[DFT-r2SCAN] MgHf2Zn3 intermetallic (#123): states at the Fermi level = 0.65 per eV per atom
[DFT-r2SCAN] YMg2Pt3 intermetallic (#123): states at the Fermi level = 0.28 per eV per atom
[DFT-r2SCAN] GaAl intermetallic (#141): states at the Fermi level = 0.37 per eV per atom
[DFT-r2SCAN] Ca2Rh3ZnGa4 intermetallic (#115): states at the Fermi level = 0.49 per eV per atom
[DFT-r2SCAN] Mg4Ga3 intermetallic (#147): states at the Fermi level = 0.28 per eV per atom
[DFT-r2SCAN] potassium plutonium osmium oxide (K2PuOs3O12) (#5): states at the Fermi level = 0.36 per eV per atom
[DFT-r2SCAN] sodium technetium rhodium phosphide (NaTcRhP2) (#119): states at the Fermi level = 0.54 per eV per atom
[DFT-r2SCAN] gadolinium zinc germanide (Gd4Zn5Ge6) (#36): states at the Fermi level = 0.079 per eV per atom
[DFT-r2SCAN] Sc8RuIr2 intermetallic (#12): states at the Fermi level = 1.06 per eV per atom
[DFT-r2SCAN] Sr3Pt7Ga2 intermetallic (#166): states at the Fermi level = 0.36 per eV per atom
[DFT-r2SCAN] SrMgAg intermetallic (#62): states at the Fermi level = 0.57 per eV per atom
[DFT-r2SCAN] zirconium palladium germanide (Zr4PdGe) (#124): states at the Fermi level = 0.68 per eV per atom
[DFT-r2SCAN] Y3S4 (C2/m): states at the Fermi level = 0.26 per eV per atom
[DFT-r2SCAN] dicopper tin trisulfide (#43): states at the Fermi level = 0.009 per eV per atom
[DFT-r2SCAN] Zr6IrGa2 intermetallic (#189): states at the Fermi level = 1.13 per eV per atom
[DFT-r2SCAN] copper arsenide (Cu5As) (#189): states at the Fermi level = 0.35 per eV per atom
[DFT-r2SCAN] Ca2MgCu3Ga4 intermetallic (#115): states at the Fermi level = 0.42 per eV per atom
[DFT-r2SCAN] scandium gallium silicide (ScGa2Si) (#123): states at the Fermi level = 0.34 per eV per atom
[DFT-r2SCAN] Ti3In intermetallic (#139): states at the Fermi level = 0.62 per eV per atom
[DFT-r2SCAN] Ba2MgAgAu intermetallic (#129): states at the Fermi level = 0.67 per eV per atom
[DFT-r2SCAN] NbNiRhIr intermetallic (#47): states at the Fermi level = 0.38 per eV per atom
[DFT-r2SCAN] CrFe2 intermetallic (#164): states at the Fermi level = 0.81 per eV per atom
[DFT-r2SCAN] Ni4PdPt4 intermetallic (#139): states at the Fermi level = 1.20 per eV per atom
[DFT-r2SCAN] Y2AgZn4Al3 intermetallic (#115): states at the Fermi level = 0.34 per eV per atom